Within PBEsol, wurtzite BP ((11-20)-plane biaxial strain: +0.8%) is found to have a bulk modulus B of 161 GPa. When unstrained BP (cubic, F-43m) is measured, the bulk modulus is 165 GPa. Within r2SCAN, for the best-conducting or the mean polarisation, Pd2Si (palladium silicide) (P-62m) is found to have an Epl of the lowest plasmon mode (best-conducting or average polarization) of 16.39 eV.